Computed values

Crystal  Space group  Theory  Calculated least direct gap [eV]  Calculated band gap with spin-orbit coupling [eV]
LaSiP3  Pna21  HSE06  1.14  1.11
Np2PuO6  Immm  r²SCAN+U  1.39  1.32